HSE06 predicts that Gd₃InO₆ (R3̄) has a theoretical smallest direct band-gap energy Eg,dir of 5.20 eV.

HSE06 predicts that Rb₂FeCrSe₄ (Fddd) has a theoretical smallest direct band-gap energy Eg,dir of 1.79 eV.

HSE06 gives Na₂Ru(NO)(NO₂)₄(OH)·2H₂O (C2/m) a theoretical smallest direct band-gap energy Eg,dir of 3.52 eV and a theoretical band-gap energy (incl. SOC) of 3.51 eV.

r2SCAN+rVV10 gives KLiPaCl₆ (P3̄1c) a theoretical smallest direct band-gap energy Eg,dir of 1.35 eV and a theoretical band-gap energy (incl. SOC) of 1.07 eV.

HSE06 gives Rb₂LiCoF₆ (Immm) a theoretical smallest direct band-gap energy Eg,dir of 4.06 eV.

HSE06+D3 gives NaCl-type SrPo a theoretical smallest direct band-gap energy Eg,dir of 2.59 eV, a theoretical band-gap energy (incl. SOC) of 1.22 eV, a theoretical density of 6.55 g cm⁻³ and an energy relative to the most stable decomposition products of -366 meV/atom. In experiments on it, the density is 6.3 g/cm³ (halite type).

HSE06 gives CsKPoO₃ (P3̄m1) a theoretical smallest direct band-gap energy Eg,dir of 4.59 eV, a theoretical band-gap energy (incl. SOC) of 4.34 eV and a theoretical Eg^dir (with SOC) of 4.45 eV.

HSE06 gives RbAmS₂ (R3̄m) a theoretical smallest direct band-gap energy Eg,dir of 2.10 eV.

HSE06 gives chalcopyrite ZnSiSb₂ a theoretical smallest direct band-gap energy Eg,dir of 1.40 eV.

r2SCAN+rVV10 gives CoSb₂O₃At₂ (P1̄) a theoretical smallest direct band-gap energy Eg,dir of 1.84 eV and a theoretical band-gap energy (incl. SOC) of 1.46 eV.

HSE06 predicts that Na₂GaPuBr₆ (R3) has a theoretical smallest direct band-gap energy Eg,dir of 2.88 eV.

r2SCANh predicts that LaSbS₃ (P2₁/c) has a theoretical smallest direct band-gap energy Eg,dir of 2.28 eV, a theoretical band-gap energy (incl. SOC) of 2.23 eV, a theoretical density of 4.67 g cm⁻³ and an energy relative to the most stable decomposition products of 14 meV/atom.